Computed values

At the HSEsol level, Ga2 Mg1 Te4 [I-4] shows a unit cell volume of 440.9 Å³, a number of atoms in the cell of 14 and a volume per atom of 31.49 Å³.

According to HSE06, Hf1 O8 W2 [C2/c] has a unit cell volume of 569.8 Å³ and a number of atoms in the cell of 44.

According to r2SCAN, Hf1 N2 V1 [I41/amd] (remark: not the ground state) has a unit cell volume of 170.7 Å³, a number of atoms in the cell of 16 and a volume per atom of 10.67 Å³.

According to PBEsol, Nb2TiSiC4 [P3m1] has a unit cell volume (8 atoms) of 102.0 Å³.

At the PBE level, Cu1 F6 Ti1 [P-1] shows a unit cell volume of 113.9 Å³, a number of atoms in the cell of 8 and a volume per atom of 14.24 Å³.

According to EAM (force field), Ni2Cu3 [Immm] has a unit cell volume (Z = 2) of 115.7 Å³ and a volume per atom of 11.57 Å³.

According to r2SCAN, Li17RhTa18O36 [P-3m1] has a unit cell volume of 694.8 Å³ and a number of atoms in the cell of 72.

According to PBEsol, Al8 Co3 Cu3 Pt2 [Pmm2] has a unit cell volume (16 atoms) of 202.3 Å³.